First-principles data

CoGaB2O6 (space group R-3, #148), T/K = 300 by r2SCAN+U => median phonon MFP for thermal transport 84 nm, median group velocity of heat-carrying phonons 5.0 km s⁻¹, median heat-carrier lifetime 15 ps
RuCuCa2O6 (space group P21/c, #14), T/K = 600 by DFT-r2SCAN => median phonon MFP for thermal transport 11 nm, median group velocity of heat-carrying phonons 3.5 km s⁻¹, median heat-carrier lifetime 2.4 ps
Os4Sr7O19 (space group C2/m, #12), T/K = 600 by DFT-r2SCAN => median phonon MFP for thermal transport 6.1 nm, median group velocity of heat-carrying phonons 2.5 km s⁻¹, median heat-carrier lifetime 2.3 ps
bismuth telluroiodide (space group P3m1, #156), T/K = 600 by r2SCAN+rVV10 => median phonon MFP for thermal transport 10 nm, median group velocity of heat-carrying phonons 1.2 km s⁻¹, median heat-carrier lifetime 7.6 ps